Simulation summary

Nb2TiC3 (P-3m1, no. 164) | PBEsol | elastic stiffness coefficient c33 540.0 GPa | elastic stiffness coefficient c44 234.0 GPa | direction-averaged ωp 6.183 eV | ħω_p,ab 6.111 eV | Drude ħω_p (c-axis component) 6.324 eV | ⟨ρλ⟩ (orientational average) 9.024 10⁻¹⁶ Ω m²
karrooite (MgTi2O5) (Cmcm, no. 63) | r2SCAN | electronic part of the relative permittivity at the r²SCAN level 4.70